Computed values

With HSE06, we obtain for the (10-12) surface of MoN2 (space group P63/mmc) (ending in MoN2 over MoN2, from the bulk band edges) a surface ionisation energy of 5.2 eV.
Calculations on the SrSiP2(110) surface (space group #122) with r²SCAN yield a surface ionisation energy of 4.3 eV.
Calculations on the (210) surface of antiperovskite Ca3SnO (space group Pm-3m) (ending in CaSn over Ca2O, from the bulk band edges) with r²SCAN yield a surface ionisation energy of 3.1 eV.
Calculations on the Sr2ZnGe2O7 melilite(100) surface (terminated by O over Sr, from the bulk band edges) with HSE06 yield a surface ionisation energy of 8.3 eV.
With r²SCAN, we obtain for the wolframite-type ScTaO4(010) surface a surface ionisation energy of 7.3 eV.
With HSE06, we obtain for the trirutile-type Li2TiF6(001) surface (terminated by LiF2 over TiF2, from the bulk band edges) a surface ionisation energy of 9.9 eV.
Calculations on the MgMnBi2S4Cl2(010) surface (space group #12) (3.8 Å slab) with PBEsol (remark: not the ground state) yield a surface ionisation energy of 5.3 eV.
With HSE06, we obtain for the (102) surface of Cu2BeSiTe4 (space group I-42m) (ending in Cu2BeSiTe4 over Cu2BeSiTe4, from the bulk band edges) a surface ionisation energy of 5.1 eV.
Calculations on the LiYSiO4(001) surface (space group #14) (terminated by O over O and Li, from the bulk band edges) with HSE06 yield a surface ionisation energy of 8.7 eV.
Calculations on the double perovskite Bi2NiMnO6(10-1) surface (space group #14) with r2SCAN+rVV10 yield a surface ionisation energy of 5.3 eV.
Calculations on the Be2Ge2AsP3(11-1) surface (space group #5) (terminated by As over BeGe, from the bulk band edges) with r²SCAN yield a surface ionisation energy of 5.3 eV.
With r2SCAN+U, we obtain for the Cs2MnV2O6Br2(010) surface (space group #35) (terminated by MnBr2 over O, from the bulk band edges) a surface ionisation energy of 7.3 eV.